DFT results

[r2SCAN meta-GGA] Hf3Pd4Bi2Sb2 [I-42m], at 600 K: lattice thermal conductivity = 2.9 W/m-K, phonon thermal conductivity of the isotopically pure crystal = 2.9 W/m-K, lattice contribution to the thermal conductivity with 100 nm grains = 1.8 W/m-K, lattice contribution to the thermal diffusivity = 1.6 mm²/s, CV/V = 1.76 MJ/(m³ K), anharmonic phonon linewidth as a percentage of phonon frequency (weighted by heat capacity) = 1.8
[r2SCAN meta-GGA] non-crystalline GeTeSeS (atomic ratio Ge:Te:Se:S = 40:12:19:29) (remark: a learned potential made the glass): low-frequency dielectric constant = 13.366
[HSE06 hybrid DFT] ordered Mg0.5Zn0.5O [Pmc2_1], thulium incorporated on the zinc sublattice (remark: further charges may be stable; 4f levels left out): ε(1+/0) − Ev = 3.77 eV, Ec − ε(1+/0) = 0.08 eV
[r2SCAN+D4] LaV3O9 [P2_1/m]: ρ = 4.25 g cm⁻³, formation energy ΔEcp relative to the most competing phases = 14 meV per atom
[r2SCAN meta-GGA] CoScTe [F-43m]: VB1–VB2 splitting = 0.00 eV
[PBEsol+DMFT] HfRh4Zn2Ga [P4/mmm]: highest long-lived on-site d-electron moment in the paramagnetic (PM) phase = 0.023 μB, maximum equal-time d-shell moment = 1.135 μB, quasi-particle mass in units of the bare band mass = 1.074
[r2SCAN meta-GGA] Ag6AsPO6 [R3]: ΔEf = -0.8 eV/atom
[r2SCAN meta-GGA] BaSr2Al [P4/mmm]: theoretical band gap = 0.0 eV
[r2SCAN+rVV10] WO3 (001)/La2Sn2O7 (100) junction: interface separation energy = 1.22 J m-2, closest atomic contact across the interface = 1.96 Å, interface dipole = 0.38 eV
[r2SCAN+rVV10] LiMnPaSe4 [Imma]: E_hull = 28 meV per atom, atomization energy per atom = 4.57 eV/atom, ρ = 5.79 g cm⁻³, formation energy with SOC = -1.328 eV/atom
[r2SCAN meta-GGA] La3Co2(CN)2N [I4/mmm]: real part of the relative permittivity at 633 nm = 9.0, ε″(633 nm) = 10
[rVV10] TiHf2TaSe8 [P2/m], niobium incorporated on the hafnium sublattice (site 1 of 2), substituted fraction x = 1/4: substitution energy = 1.6 eV
[r2SCAN+rVV10] PtIn2Bi2Se2 [C2/m]: volume-normalised absorption cross-section of a small spherical particle in water over 400–700 nm = 12 μm²/μm³, volume-normalised absorption cross-section of a small spherical particle in water over 700–1350 nm = 5.3 μm²/μm³
[r2SCAN meta-GGA] LaNiRhGe2 [P4/nmm]: occupation n_5d per La atom = 2.2, DOS-weighted average of E − EF over occupied La 5d states = -2.91 eV, occupation n_4f per La atom = 0.2, DOS-weighted average of E − EF over occupied La 4f states = -1.98 eV, occupation n_3d per Ni atom = 8.9, DOS-weighted average of E − EF over occupied Ni 3d states = -2.09 eV
[r2SCAN+rVV10] Tl3Ho2PuS6 [C2/m]: total magnetic moment μ_tot excluding 4f electrons = 0.00 μB per formula unit
[r2SCAN meta-GGA] Fe4NiPt4 [I4/mmm]: volume magnetization μ0M = 1.41 T, P(EF) = -64 %
[r2SCAN+rVV10 shifted to the HSE06 gap] Ba2SrIn2As4 [C2/m]: refractive index at 589 nm at 6° to the c axis = 3.59, n (E ∥ b, λ = 589 nm) = 3.67, index of refraction at 589 nm approximately perpendicular to the bc-plane = 3.86
[r2SCAN meta-GGA] C-type yttria, pair made of aluminum incorporated on the yttrium sublattice and nitrogen incorporated on the oxygen sublattice: minimum energy found with respect to the nearest pair for charge -1 and defect–defect distance 4.97 Å = 0.19 eV, minimum energy found with respect to the nearest pair for charge -1 and defect–defect distance 5.23 Å = 0.30 eV
[r2SCAN meta-GGA] Li4BeN2 [R-3m]: hole effective mass in the ab plane = 1.3 m_0, mh* (∥ c) = 2.2 m_0
[r2SCAN meta-GGA] enargite (Cu3AsS4), (100) facet, terminated by CuAsS2 over Cu2S2, from the bulk band edges: E_vac − E_CBM = 5.4 eV
[TM] NbIr2Cu [I4/mmm]: theoretical band gap = 0.0 eV
[DFT (PBEsol)] LuYTa2O8 [P2], using the LaYTa2O8 cell parameters: static dielectric constant = 29
[r2SCAN+rVV10] Tl2GeI2Cl2 [I4/mmm]: average Bader volume of Tl = 32.0 Å3, average Bader volume of Ge = 16.0 Å3, average Bader volume of I = 48.5 Å3, average Bader volume of Cl = 26.9 Å3
[HSE06+D3] Cs2ZnGe3Se8 [P2_12_12_1]: theoretical minimum direct band gap = 2.30 eV [experimental value: band gap 2.31 eV (orthorhombic)]